With hybrid DFT (HSE06), we obtain for zirconium platinum tin silicide (Zr2Pt2SnSi) in R3m a cell volume V (hexagonal axes) of 362.2 Å³ and a number of formula units Z of 3. Calculations on Pd2I5Br in P-1 with r²SCAN+rVV10 yield a cell volume V of 493.1 Å³ and a number of formula units Z of 2.